Task: estimate the r²SCAN result for monoclinic MgGa2Ge2O8 (No. 14).
Answer: volume of the unit cell 285.5 Å³ and number of atoms in the cell 26

Task: estimate the r²SCAN result for B2 YZn (Pm-3m).
Answer: unit cell volume 45.36 Å³ and number of formula units Z 1

Task: estimate the HSE06 result for hexagonal Cu6InSn (No. 187).
Answer: conventional cell volume (8 atoms) 114.7 Å³ and volume per atom 14.34 Å³

Task: estimate the r²SCAN result for monoclinic RbGaI3 (No. 14).
Answer: unit cell volume (20 atoms) 902.8 Å³

Q: What does r²SCAN give for orthorhombic Na11Te4F3 (No. 44)?
A: The volume of the unit cell is 880.2 Å³ and the number of formula units Z is 2.

Task: estimate the PBE+D3(BJ) result for Al2PbGeI2 (P3m1).
Answer: unit-cell volume (Z = 1) 167.0 Å³

Task: estimate the r²SCAN result for monoclinic Sc6SiTe5 (No. 12).
Answer: volume of the conventional unit cell 596.4 Å³ and number of formula units Z 2

Task: estimate the SevenNet-0 (machine-learned potential) result for cubic BaSrScRuO6 (No. 216) (remark: not the ground state).
Answer: unit-cell volume 542.2 Å³ and number of atoms in the cell 40

Q: What does PBE give for orthorhombic ordered Ge0.25Si0.75 (No. 42)?
A: The unit cell volume is 358.6 Å³ and the number of atoms in the cell is 16.

Task: estimate the r²SCAN result for cubic PbNbF7 (No. 205).
Answer: conventional cell volume (Z = 8) 906.5 Å³ and volume per atom 12.59 Å³

Q: What does rev-vdW-DF2 give for AuPS4 (P-1)?
A: The unit cell volume (12 atoms) is 305.3 Å³.

Q: What does r²SCAN give for Zr2MoC2 (P-6m2)?
A: The volume of the unit cell (Z = 2) is 145.0 Å³ and the volume per atom is 14.50 Å³.

Q: What does r²SCAN give for monoclinic MnAl7Nb8O31F (No. 6)?
A: The conventional cell volume is 575.0 Å³ and the number of formula units Z is 1.

Q: What does MS-B86bl give for tetragonal Zr6IrPd (No. 139)?
A: The unit cell volume is 326.9 Å³ and the number of atoms in the cell is 16.

Q: What does r²SCAN give for hexagonal LaCo2Ga (No. 194)?
A: The cell volume V is 155.6 Å³, the number of formula units Z is 2 and the volume per atom is 19.46 Å³.

Q: What does r²SCAN give for tetragonal HfNiAl5 (No. 123)?
A: The volume of the conventional unit cell (Z = 1) is 111.1 Å³.

Q: What does BEEF-vdW give for cubic Mg2Ag6B (No. 225)?
A: The unit cell volume (Z = 4) is 639.1 Å³.

Q: What does r2SCAN+rVV10 give for trigonal BiRhRuO6 (No. 162)?
A: The volume of the conventional unit cell is 225.7 Å³ and the number of atoms in the cell is 18.

Task: estimate the r2SCAN+rVV10 result for Cs6OS2 (I4/m).
Answer: unit cell volume (Z = 2) 641.7 Å³

Q: What does r²SCAN give for rhombohedral BiScGaO4 (No. 166)?
A: The unit-cell volume (hexagonal axes) is 558.2 Å³, the number of formula units Z is 6 and the volume per atom is 13.29 Å³.

Q: What does PBE give for tetragonal Y2Sc3N5 (No. 139)?
A: The unit cell volume is 259.3 Å³ and the number of formula units Z is 2.

Q: What does PET-OMat-S (machine-learned potential) give for cubic Au3Sn (No. 221)?
A: The unit-cell volume (Z = 1) is 79.16 Å³.

Task: estimate the r²SCAN result for rhombohedral Hg3IrO6 (No. 167).
Answer: conventional cell volume (hexagonal axes, 60 atoms) 933.0 Å³ and volume per atom 15.55 Å³

Q: What does PBE give for B20 NiSi?
A: The cell volume V is 92.89 Å³ and the number of atoms in the cell is 8.

Task: estimate the r²SCAN result for tetragonal RbPuS4 (No. 125).
Answer: volume of the unit cell (12 atoms) 302.2 Å³ and volume per atom 25.18 Å³

Q: What does r2SCAN+U give for monoclinic Ce2Si2O7?
A: The unit cell volume is 621.7 Å³ and the number of atoms in the cell is 44.

Task: estimate the MACE-MPA-0 (machine-learned potential) result for tetragonal HfTi4N5 (No. 139).
Answer: unit cell volume 202.2 Å³ and number of formula units Z 2

Q: What does PBEsol give for tetragonal HfGeS (No. 129)?
A: The unit cell volume (6 atoms) is 101.2 Å³.

Task: estimate the r²SCAN result for tetragonal LaPdCuGe2 (No. 119).
Answer: unit cell volume 188.5 Å³ and number of formula units Z 2

Task: estimate the HSE06 result for rhombohedral CuScAl4O8 (No. 160).
Answer: cell volume V (hexagonal axes, Z = 3) 410.2 Å³ and volume per atom 9.768 Å³

Task: estimate the PBEsol result for Mg4ZnS3Se2 (Cm).
Answer: volume of the conventional unit cell 463.5 Å³ and number of formula units Z 2

Task: estimate the r²SCAN result for HfVW2Si4 (Pmm2).
Answer: unit cell volume (8 atoms) 120.8 Å³